{"formula": "V3GaN", "sg": "Pm-3m, no. 221", "xc": "r2SCAN", "nitrogen 2p occupation number per atom": 4.2, "N 2p-band center vs. E_F (occupied states) [eV]": -6.02}
{"formula": "Sm2Cr2Fe15", "sg": "R-3m, no. 166", "xc": "r2SCAN", "samarium 5d occupation number per atom": 2.5, "Sm 5d-band center vs. E_F (occupied states) [eV]": -2.34, "chromium 3d occupation number per atom": 5.2, "Cr 3d-band center vs. E_F (occupied states) [eV]": -2.12, "iron 3d occupation number per atom": 6.7, "Fe 3d-band center vs. E_F (occupied states) [eV]": -2.57}
{"formula": "La8CoNi2Rh", "sg": "P2/m", "xc": "r2SCAN", "lanthanum 5d occupation number per atom": 2.2, "La 5d-band center vs. E_F (occupied states) [eV]": -1.61, "lanthanum 4f occupation number per atom": 0.2, "La 4f-band center vs. E_F (occupied states) [eV]": -1.70, "cobalt 3d occupation number per atom": 7.9, "Co 3d-band center vs. E_F (occupied states) [eV]": -1.79}
{"formula": "La4SiBr6", "sg": "Pbam, no. 55", "xc": "r2SCAN+rVV10", "lanthanum 5d occupation number per atom": 1.9, "La 5d-band center vs. E_F (occupied states) [eV]": -3.10, "lanthanum 4f occupation number per atom": 0.2, "La 4f-band center vs. E_F (occupied states) [eV]": -2.84, "silicon 3p occupation number per atom": 3.0, "Si 3p-band center vs. E_F (occupied states) [eV]": -1.66}
{"formula": "C28H22Cl2N4O8Re2", "sg": "P-1, no. 2", "xc": "r2SCAN+rVV10", "carbon 2p occupation number per atom": 2.6, "centroid of the occupied C 2p PDOS (E_VBM = 0) [eV]": -5.27, "oxygen 2p occupation number per atom": 4.4, "centroid of the occupied O 2p PDOS (E_VBM = 0) [eV]": -5.68, "chlorine 3p occupation number per atom": 5.6, "centroid of the occupied Cl 3p PDOS (E_VBM = 0) [eV]": -1.59}
{"formula": "Y3RhIr2In2Sn", "sg": "Amm2, no. 38", "xc": "r2SCAN", "indium 5s occupation number per atom": 1.1, "In 5s-band center vs. E_F (occupied states) [eV]": -6.03, "indium 5p occupation number per atom": 2.1, "In 5p-band center vs. E_F (occupied states) [eV]": -2.74, "tin 5s occupation number per atom": 1.3, "Sn 5s-band center vs. E_F (occupied states) [eV]": -8.05}
{"formula": "TbNi10Si2", "sg": "P4/nmm", "xc": "r2SCAN", "terbium 5d occupation number per atom": 2.4, "Tb 5d-band center vs. E_F (occupied states) [eV]": -3.05, "nickel 3d occupation number per atom": 8.9, "Ni 3d-band center vs. E_F (occupied states) [eV]": -1.97, "silicon 3p occupation number per atom": 3.1, "Si 3p-band center vs. E_F (occupied states) [eV]": -4.79}
{"formula": "Pd3Ag2Ga8", "sg": "P2/m, no. 10", "xc": "r2SCAN", "gallium 4p occupation number per atom": 2.0, "Ga 4p-band center vs. E_F (occupied states) [eV]": -3.79}
{"formula": "La3Co2Ga9", "sg": "Immm, no. 71", "xc": "r2SCAN", "lanthanum 5d occupation number per atom": 2.3, "La 5d-band center vs. E_F (occupied states) [eV]": -2.58, "lanthanum 4f occupation number per atom": 0.2, "La 4f-band center vs. E_F (occupied states) [eV]": -1.61, "cobalt 3d occupation number per atom": 7.8, "Co 3d-band center vs. E_F (occupied states) [eV]": -1.94}
{"formula": "Tl2NiMn2O6", "sg": "R-3, no. 148", "xc": "r2SCAN+U+rVV10", "manganese 3d occupation number per atom": 4.8, "centroid of the occupied Mn 3d PDOS (E_VBM = 0) [eV]": -4.72, "oxygen 2p occupation number per atom": 5.0, "centroid of the occupied O 2p PDOS (E_VBM = 0) [eV]": -3.77}
{"formula": "Rh5Pt4", "sg": "I4/mmm, no. 139", "xc": "r2SCAN", "rhodium 4d occupation number per atom": 8.2, "Rh 4d-band center vs. E_F (occupied states) [eV]": -2.95, "platinum 5d occupation number per atom": 8.8, "Pt 5d-band center vs. E_F (occupied states) [eV]": -3.88}
{"formula": "Pd2VTe6", "sg": "C2/m", "xc": "r2SCAN+rVV10", "palladium 4d occupation number per atom": 9.1, "Pd 4d-band center vs. E_F (occupied states) [eV]": -3.90, "vanadium 3d occupation number per atom": 3.8, "V 3d-band center vs. E_F (occupied states) [eV]": -1.48, "tellurium 5s occupation number per atom": 1.9, "Te 5s-band center vs. E_F (occupied states) [eV]": -11.45}